DFT results

crystal & space group & theory & result \\
\hline
triclinic NiAsO$_{3}$ & P1 & r2SCAN+U & volume of the conventional unit cell (10 atoms) 120.2 Å³ \\
hexagonal Ba$_{3}$FeN$_{3}$ & P6$_{3}$/m & MACE-MPA-0 (machine-learned potential) & volume of the conventional unit cell (Z = 2) 324.1 Å³ \\
tetragonal Na$_{2}$PaCl$_{6}$ & P4$_{2}$/mnm & r2SCAN+rVV10 & volume of the conventional unit cell (Z = 2) 504.9 Å³ \\
tetragonal NaSrTiRuO$_{6}$ & I$\bar{4}$ & DFT-r2SCAN & volume of the conventional unit cell 230.2 Å³; number of atoms in the cell 20; volume per atom 11.51 Å³ \\
SrCuGaN & P4/nmm & DFT-HSE06 & volume of the conventional unit cell 139.3 Å³; number of formula units Z 2 \\
monoclinic BaSr$_{2}$TcO$_{6}$ & Pc & DFT-r2SCAN & volume of the conventional unit cell (20 atoms) 302.6 Å³ \\
hexagonal aluminum antimonide & P6$_{3}$/mmc & DFT-r2SCAN & volume of the conventional unit cell (4 atoms) 93.53 Å³; volume per atom 23.38 Å³ \\
monoclinic KSmGeSe$_{4}$ & P2$_{1}$ & DFT-r2SCAN & volume of the conventional unit cell (Z = 2) 413.3 Å³ \\
tetragonal AgZn$_{2}$BO$_{4}$ & I$\bar{4}$2m & DFT-r2SCAN & volume of the conventional unit cell 166.9 Å³; number of formula units Z 2 \\
hexagonal La$_{3}$IrIn$_{3}$Si$_{2}$ & P$\bar{6}$2m & DFT-r2SCAN & volume of the conventional unit cell 217.8 Å³; number of formula units Z 1 \\
triclinic YInSn$_{2}$Cl$_{8}$ & P$\bar{1}$ & r2SCAN+rVV10 & volume of the conventional unit cell 355.4 Å³; number of atoms in the cell 12; volume per atom 29.62 Å³ \\
orthorhombic Zn$_{4}$In$_{2}$As$_{3}$I$_{5}$ & Amm2 & r2SCAN+rVV10 & volume of the conventional unit cell 868.0 Å³; number of atoms in the cell 28; volume per atom 31.00 Å³ \\
BaNbF7 & Pa-3, no. 205 & DFT-PBEsol & volume of the conventional unit cell (72 atoms) 965.5 Å³ \\
tetragonal Cs$_{2}$K$_{2}$OI$_{2}$ & I4/mmm & DFT-HSE06 & volume of the conventional unit cell (Z = 2) 576.7 Å³; volume per atom 41.20 Å³ \\
orthorhombic MgHF & Cmmm & DFT-r2SCAN & volume of the conventional unit cell 125.0 Å³; number of atoms in the cell 12 \\
Ru4LiGaGe2 & P4/mmm & DFT-r2SCAN & volume of the conventional unit cell (8 atoms) 105.1 Å³ \\